Simulation summary

Hg3MgSe4 in No. 215; r2SCAN + SOC; r2SCAN gap with the coupling 0.23 eV
Li4K2SbAs in No. 25; r2SCAN + SOC; r2SCAN gap with the coupling 1.14 eV
CuLaCl4 in No. 141; r2SCAN + SOC; r2SCAN gap with the coupling 2.16 eV
C30H24O4P2 in No. 2; r2SCAN + SOC; r2SCAN gap with the coupling 4.00 eV